Calculated properties

| Formula | Symmetry | Theory | Result |
|---|---|---|---|
| lanthanum stannate | Fd-3m | r²SCAN+rVV10 | cell volume 1225 Å³; number of formula units Z 8 |
| SnSiO4 | I-4m2 | SevenNet-0 (machine-learned potential) | unit cell volume 139.1 Å³; number of atoms in the cell 12 |
| lithium auride | P4/mmm | DFT (PBEsol) | conventional cell volume (2 atoms) 28.90 Å³ |
| ScTi5N6 | C2/m | PET-MAD-S 1.6 (machine-learned potential) | unit cell volume 235.6 Å³; number of formula units Z 2 |